Calculated properties

| Crystal | Symmetry | Method | Result |
|---|---|---|---|
| La2RuIrIn4 | Amm2 | DFT-r2SCAN | Vzz at the Ru nucleus 17.0 ×10²¹ V/m²; quadrupole asymmetry parameter for ruthenium 0.23; magnitude of e²qQ/h at the Ru site 189 MHz; highest NQR transition frequency for Ru 56.1 MHz |
| monoclinic Pa2RbSbS8 | Cm | r²SCAN+rVV10 | Vzz at the Rb nucleus 2.68 ×10²¹ V/m²; quadrupole asymmetry parameter for rubidium 0.93; magnitude of e²qQ/h at the Rb site 8.64 MHz; highest NQR transition frequency for Rb 4.90 MHz; Vzz at the Pa nucleus -29.4 ×10²¹ V/m²; quadrupole asymmetry parameter for protactinium 0.29 |
| CaNiAl3 | Pnma | DFT-r2SCAN | Vzz at the Ca nucleus 1.95 ×10²¹ V/m²; quadrupole asymmetry parameter for calcium 0.52; magnitude of e²qQ/h at the Ca site 1.92 MHz; highest NQR transition frequency for Ca 0.401 MHz; Vzz at the Ni nucleus 2.07 ×10²¹ V/m²; quadrupole asymmetry parameter for nickel 0.97 |
| vanthoffite (Na6MgS4O16) | - | DFT-r2SCAN | Vzz at the Mg nucleus 0.87 ×10²¹ V/m²; quadrupole asymmetry parameter for magnesium 0.69; magnitude of e²qQ/h at the Mg site 4.18 MHz; highest NQR transition frequency for Mg 1.16 MHz |
| Tutton's salt K2Fe(SO4)2·6H2O | - | r²SCAN+U | Vzz at the S nucleus -0.78 ×10²¹ V/m²; quadrupole asymmetry parameter for sulfur 0.28; magnitude of e²qQ/h at the S site 1.32 MHz; highest NQR transition frequency for S 0.667 MHz |
| monoclinic C4H6CdN8S2 | P2_1/c | r²SCAN+rVV10 | Vzz at the Cd nucleus -2.81 ×10²¹ V/m²; quadrupole asymmetry parameter for cadmium 0.63; Vzz at the S nucleus 22.2 ×10²¹ V/m²; quadrupole asymmetry parameter for sulfur 0.66; magnitude of e²qQ/h at the S site 37.2 MHz; highest NQR transition frequency for S 19.9 MHz |
| tetragonal Sn3CuPd12 | P4/mmm | DFT-r2SCAN | Vzz at the Cu nucleus -0.38 ×10²¹ V/m²; quadrupole asymmetry parameter for copper 0.00; magnitude of e²qQ/h at the Cu site 2.03 MHz; highest NQR transition frequency for Cu 1.01 MHz |
| orthorhombic InMgLiO3 | Imm2 | DFT-r2SCAN | Vzz at the Li nucleus -0.079 ×10²¹ V/m²; quadrupole asymmetry parameter for lithium 0.32; magnitude of e²qQ/h at the Li site 0.076 MHz; highest NQR transition frequency for Li 0.039 MHz; Vzz at the Mg nucleus 0.32 ×10²¹ V/m²; quadrupole asymmetry parameter for magnesium 0.95 |
| BaCa4Zn5 | P4/mmm | DFT-r2SCAN | Vzz at the Ba nucleus -11.1 ×10²¹ V/m²; quadrupole asymmetry parameter for barium 0.00; magnitude of e²qQ/h at the Ba site 63.2 MHz; highest NQR transition frequency for Ba 31.6 MHz |
| orthorhombic Sn5Nb | Pmma | DFT-r2SCAN | Vzz at the Nb nucleus 6.56 ×10²¹ V/m²; quadrupole asymmetry parameter for niobium 0.07; magnitude of e²qQ/h at the Nb site 50.8 MHz; highest NQR transition frequency for Nb 8.45 MHz |
| MgPdSn2 | P21/m | DFT-r2SCAN | Vzz at the Mg nucleus -1.62 ×10²¹ V/m²; quadrupole asymmetry parameter for magnesium 0.74; magnitude of e²qQ/h at the Mg site 7.80 MHz; highest NQR transition frequency for Mg 2.15 MHz; Vzz at the Pd nucleus -1.24 ×10²¹ V/m²; quadrupole asymmetry parameter for palladium 0.70 |
| tetragonal Al4Ga3AgBa2 | P-4m2 | DFT-r2SCAN | Vzz at the Ba nucleus -3.89 ×10²¹ V/m²; quadrupole asymmetry parameter for barium 0.76; magnitude of e²qQ/h at the Ba site 22.2 MHz; highest NQR transition frequency for Ba 12.1 MHz; Vzz at the Ag nucleus -5.09 ×10²¹ V/m²; quadrupole asymmetry parameter for silver 0.00 |
| monoclinic C2H5Cl5GaP5 | P2_1/c | r²SCAN+rVV10 | Vzz at the Ga nucleus 1.95 ×10²¹ V/m²; quadrupole asymmetry parameter for gallium 0.12; magnitude of e²qQ/h at the Ga site 8.08 MHz; highest NQR transition frequency for Ga 4.05 MHz |
| monoclinic Ba2CdO6H6 | P2_1/c | DFT-r2SCAN | Vzz at the Ba nucleus -4.11 ×10²¹ V/m²; quadrupole asymmetry parameter for barium 0.89; magnitude of e²qQ/h at the Ba site 23.5 MHz; highest NQR transition frequency for Ba 13.2 MHz; Vzz at the Cd nucleus 10.8 ×10²¹ V/m²; quadrupole asymmetry parameter for cadmium 0.43 |
| orthorhombic CuYb2BaO5 | Pnma | r²SCAN+U | Vzz at the Ba nucleus 10.7 ×10²¹ V/m²; quadrupole asymmetry parameter for barium 0.08; magnitude of e²qQ/h at the Ba site 61.1 MHz; highest NQR transition frequency for Ba 30.6 MHz; Vzz at the Cu nucleus -13.1 ×10²¹ V/m²; quadrupole asymmetry parameter for copper 0.03 |
| tetragonal BiSr2KF8 | I4/mmm | DFT-r2SCAN | Vzz at the F nucleus 3.95 ×10²¹ V/m²; quadrupole asymmetry parameter for fluorine 0.38 |
| monoclinic YAgCsBr6 | C2 | r²SCAN+rVV10 | Vzz at the Y nucleus -4.14 ×10²¹ V/m²; quadrupole asymmetry parameter for yttrium 0.12 |
| cubic Co4Y3Ge4 | I-43m | DFT-r2SCAN | Vzz at the Y nucleus -16.2 ×10²¹ V/m²; quadrupole asymmetry parameter for yttrium 0.00; Vzz at the Co nucleus 0.03 ×10²¹ V/m²; Vzz at the Ge nucleus -10.8 ×10²¹ V/m²; quadrupole asymmetry parameter for germanium 0.00; magnitude of e²qQ/h at the Ge site 51.0 MHz |
| monoclinic PdCu2Tl3F9 | C2 | r²SCAN+U | Vzz at the Cu nucleus -22.6 ×10²¹ V/m²; quadrupole asymmetry parameter for copper 0.47; magnitude of e²qQ/h at the Cu site 120 MHz; highest NQR transition frequency for Cu 62.4 MHz |
| orthorhombic SnAg2SeS2 | Cmc2_1 | r²SCAN+rVV10 | Vzz at the Ag nucleus 7.36 ×10²¹ V/m²; quadrupole asymmetry parameter for silver 0.24; Vzz at the Sn nucleus -11.6 ×10²¹ V/m²; quadrupole asymmetry parameter for tin 0.65; Vzz at the Se nucleus -28.9 ×10²¹ V/m²; quadrupole asymmetry parameter for selenium 0.50 |
| monoclinic AuCuSe4 | P2/c | DFT-r2SCAN | Vzz at the Cu nucleus -0.99 ×10²¹ V/m²; quadrupole asymmetry parameter for copper 0.63; magnitude of e²qQ/h at the Cu site 5.26 MHz; highest NQR transition frequency for Cu 2.80 MHz |
| monoclinic NiTeSe3 | C2/m | DFT-r2SCAN | Vzz at the Ni nucleus 7.18 ×10²¹ V/m²; quadrupole asymmetry parameter for nickel 0.43; magnitude of e²qQ/h at the Ni site 28.1 MHz; highest NQR transition frequency for Ni 14.5 MHz; Vzz at the Te nucleus -39.6 ×10²¹ V/m²; quadrupole asymmetry parameter for tellurium 0.04 |
| Ba3OTe2 | Pnma | r²SCAN+rVV10 | Vzz at the O nucleus 0.94 ×10²¹ V/m²; quadrupole asymmetry parameter for oxygen 0.62; magnitude of e²qQ/h at the O site 0.585 MHz; highest NQR transition frequency for O 0.165 MHz |
| VSn2 | I4/mcm | DFT-r2SCAN | Vzz at the V nucleus -2.62 ×10²¹ V/m²; quadrupole asymmetry parameter for vanadium 0.00; magnitude of e²qQ/h at the V site 3.30 MHz; highest NQR transition frequency for V 0.706 MHz; Vzz at the Sn nucleus -18.9 ×10²¹ V/m²; quadrupole asymmetry parameter for tin 0.20 |